Formula  Space group  System  Functional  Remark  Magnetization M [μ_B/atom]
orthorhombic Rb₂MnBr₄  Fmmm  uniaxial strain ε = -1% along [001]  GGA-PBEsol  -  0.00
Ba3La2Sb4  I4/mmm  -  r²SCAN  the magnetic order is undecided  0.07